Calculated properties

crystal & symmetry & system & method & remark & result \\
\hline
RhSi$_3$P$_3$ & P1, #1 & - & r²SCAN & - & single-crystal elastic constant C44 114 GPa; single-crystal elastic constant C55 118 GPa; single-crystal elastic constant C66 127 GPa; single-crystal elastic constant C14 11.0 GPa; single-crystal elastic constant C15 -10.1 GPa; single-crystal elastic constant C16 14.6 GPa \\
Mn$_9$FeCo$_8$Al$_{18}$ & C2/m, #12 & - & r²SCAN & - & B$_0$ 122 GPa \\
InOsO$_4$ & P2$_1$/c, #14 & - & r2SCAN shifted to the HSE06 gap & - & calculated absorption threshold measured from the band-gap energy 0.09 eV; threshold energy for direct absorption of 10 per micrometer 2.05 eV; direct absorption coefficient at 589 nm 10 per μm; ideal PCE at 0.5 μm absorber thickness (direct transitions only) 25.8 % \\
BaMnAsF & P4/nmm, #129 & - & r²SCAN & - & shear modulus G 32 GPa; Young's modulus E 80 GPa \\
Y3Cu4Au2 & C2/m & - & r²SCAN & - & λ at the reflectance dip 460 nm; reflectivity at the dip 39 % \\
Zr$_3$O & R32, #155 & - & r²SCAN & - & average linear TEC at T = 1000 K 8.3 10⁻⁶/K; average linear TEC at T = 1300 K 8.5 10⁻⁶/K \\
Ca(BF$_4$)$_2$ & C2/m, #12 & hole carriers & HSE06 + SOC & The holes are so heavy that they may hop rather than move in bands, which the calculation assumes & maximum S²σ/τ at 300 K 8.0 ×10¹⁰ W/(m K² s); maximum S²σ/τ at 600 K 7.4 ×10¹⁰ W/(m K² s); maximum S²σ/τ at 900 K 6.4 ×10¹⁰ W/(m K² s) \\
Sr2YAlAg2Se6 & Cm & - & r2SCAN-L & doubtful: it includes the strain energy of another functional's geometry & heat of formation -1.3 eV/atom \\
Ca$_2$PdGa$_{12}$ & P4/mmm, #123 & - & r²SCAN & - & unscreened Drude ħω_p 5.10 eV; lowest bare plasma energy over all polarisations 2.35 eV; energy of the lowest-lying plasmon 13.87 eV; solar energy absorption of an opaque layer 36 %; visible light transmission (VLT) through a 10 nm film 15 %; spectral width of the hyperbolic regime 0.00 eV \\
YNiGa2Al4 & P4/mmm & - & r²SCAN & - & CIE 1976 lightness 78; redness (a*) -1; CIELAB b* 0.00; CIE 1976 a,b chroma 1 \\
LaMoO$_4$ & C2/c, #15 & - & r2SCAN+rVV10 & - & maximum on-site magnetic moment 0.44 Bohr magnetons; μ_0M_s 0.00 T; ferromagnetic stabilization energy relative to the lowest competing magnetic order -2 meV per magnetic atom \\
SrY3Al8 & P3m1 & - & r²SCAN & - & free-carrier plasma frequency 3.77 eV; rms Fermi velocity ⟨v_F²⟩^(1/2) 4.45 ×10⁵ m/s; product of electrical resistivity ρ and carrier mean free path λ 16.7 ×10⁻¹⁶ Ω m²; ħω_p,min 3.51 eV; ħω_p (max) 4.23 eV; electrical resistivity times electron mean free path (ρ·λ) for transport along the best axis 14.2 ×10⁻¹⁶ Ω m² \\